Within TASK, GaAl<sub>2</sub>NP<sub>2</sub> in P3m1, #156 is found to have a m<sub>e</sub>* of 0.27 m_0. Within r²SCAN, intermetallic Mg<sub>2</sub>RhIn in P6<sub>3</sub>/mmc, #194 is found to have a Drude plasma energy ħΩ_p of 5.58 eV, a √⟨v_F²⟩ of 6.26 ×10⁵ m/s, a ρλ of 11.1 ×10⁻¹⁶ Ω m², a lowest Drude plasma frequency of 4.90 eV, a ħω_p (max) of 5.89 eV and a product of resistivity and electron mean free path along the most favourable axis of 10.4 ×10⁻¹⁶ Ω m². Within r2SCAN+rVV10, vanadium telluride (VTe<sub>5</sub>) in Cmcm, #63 is found to have a volume per atom of 31.6 A^3/atom. Within r²SCAN, P-Cu<sub>2</sub>WS<sub>4</sub> is found to have a powder SHG coefficient of 7.48 pm/V, a max. d<sub>SHG</sub> (all polarizations parallel) of 10.2 pm/V and a nonlinear optical Miller delta δ<sub>M</sub> of 0.067 pm/V. intermetallic ScPtPd<sub>2</sub> in P4/mmm, #123 was studied in GGA-PBEsol, where its Debye characteristic temperature from elastic data equals 348.5 K. Within r²SCAN, HfGeO4 in I41/a (-1.2% biaxial strain in the (110) plane) is found to have a unit cell dimension c of 10.35 Å, a theoretical density of 8.621 g/cm³, a mean nearest-neighbor separation of 1.826 Å, a minimum first-shell distance around Ge of 1.767 Å, a distance from germanium to the furthest atom in its first coordination sphere of 1.775 Å and a strain perpendicular to the (110) plane of 1.044 %. In experiments on unstrained HfGeO4 (scheelite, I41/a), c = 10.5 Å (X-ray diffraction). Within r²SCAN, Sr<sub>5</sub>H(PO<sub>4</sub>)<sub>3</sub> in P6<sub>3</sub>/m, #176 is found to have an energy above hull (E<sub>hull</sub>) of 0.0 meV/atom, an E<sub>coh</sub> of 5.65 eV atom⁻¹ and a theoretical density of 4.02 g/cm³. Within r²SCAN, intermetallic CaMg<sub>2</sub>In<sub>8</sub> in C2/m, #12 is found to have a stiffness coefficient c<sub>46</sub> of 0.6 GPa. Within r²SCAN, Ca2Au7Ga2 in C2/m is found to have an absorptive part of the interband relative permittivity at 3 eV of 6.0 and an absorptive part of the interband relative permittivity at 5 eV of 5.5. MgInGa6 in P4/mmm was studied in r²SCAN, where its optical absorption per unit volume of a small spherical particle in water between 400 and 700 nm equals 2.7 μm²/μm³ and its optical absorption per unit volume of a small spherical particle in water between 700 and 1350 nm equals 0.72 μm²/μm³. Within r2SCAN+rVV10, amorphous In71Ga29 oxide (remark: a learned potential made the glass) is found to have a mass per unit volume of 6.40 g/cm³. C11H13BrN2O in P21 was studied in r2SCAN+rVV10, where its electric field gradient V<sub>zz</sub> at O equals -13.4 ×10²¹ V/m², its asymmetry parameter of the electric field gradient at O equals 0.48, its modulus of the oxygen nuclear quadrupole coupling e²Qq/h equals 8.31 MHz, its frequency of the uppermost O NQR line equals 2.39 MHz, its electric field gradient V<sub>zz</sub> at Br equals 73.4 ×10²¹ V/m² and its asymmetry parameter of the electric field gradient at Br equals 0.11. lanthanum arsenide (LaAs<sub>2</sub>) in P2<sub>1</sub>/c, #14 was studied in r2SCAN+rVV10, where its La RMS displacement per axis at 0 K equals 0.035 Å and its As RMS displacement per axis at 0 K equals 0.042 Å. intermetallic LaY<sub>2</sub>Ga<sub>6</sub> in P6/mmm, #191 was studied in r²SCAN, where its modulus of rigidity equals 61.1 GPa, its elastic modulus equals 146 GPa, its lateral contraction ratio ν equals 0.19, its theoretical density equals 6.20 g/cm³, its bulk modulus (K) equals 76.8 GPa and its universal anisotropic index equals 0.14. Na<sub>4</sub>P<sub>2</sub>Se<sub>6</sub> in Cmce, #64 was studied in r2SCAN+rVV10, where its c-axis hole effective mass equals 1.7 m_0, its m<sub>h</sub>* (∥ a) equals 2.1 m_0 and its b-axis hole mass m<sub>h</sub>,b equals 3.6 m_0. intermetallic BaMgIn<sub>2</sub>Ga<sub>2</sub> in P-3m1, #164 was studied in SOGGA11, where its E<sub>f</sub> equals -0.35 eV atom⁻¹.